According to DFT (r2SCAN), Hf2V3Ga [R-3m] has a Re(ε) at 633 nm of -1.6 and an ε_2 at 633 nm of 21. At the DFT (r2SCAN) level, TaVB₃ [#63] shows a Re(ε) at 633 nm of -3.2 and an ε_2 at 633 nm of 22. According to DFT (r2SCAN), La₂Pt₄Zn₅ [#69] has a Re(ε) at 633 nm of -4.9 and an ε_2 at 633 nm of 14. At the DFT (r2SCAN) level, Ti₂Ru [#63] shows a Re(ε) at 633 nm of 11 and an ε_2 at 633 nm of 29. At the DFT (r2SCAN) level, ScPt7Si2 [I4/mmm] shows a Re(ε) at 633 nm of 4.5 and an ε_2 at 633 nm of 28. According to DFT (r2SCAN), PtSnP [#14] has a Re(ε) at 633 nm of 20 and an ε_2 at 633 nm of 17. At the DFT (r2SCAN) level, ScNbH₄ [#123] shows a Re(ε) at 633 nm of 0.63 and an ε_2 at 633 nm of 13. According to DFT (r2SCAN), Os₄Al₁₃ [#12] has a Re(ε) at 633 nm of 12 and an ε_2 at 633 nm of 8.0. At the r²SCAN+rVV10 level, Cs2Au3Sb4 [Fmmm] shows a Re(ε) at 633 nm of 12 and an ε_2 at 633 nm of 11. According to DFT (r2SCAN), Zn₃Ga₃Al [#176] has a Re(ε) at 633 nm of -58 and an ε_2 at 633 nm of 12. At the DFT (r2SCAN) level, ZrTi₂As [#63] shows a Re(ε) at 633 nm of 2.0 and an ε_2 at 633 nm of 19. According to DFT (r2SCAN), Y₅PdSe₄ [#12] has a Re(ε) at 633 nm of -3.3 and an ε_2 at 633 nm of 6.7.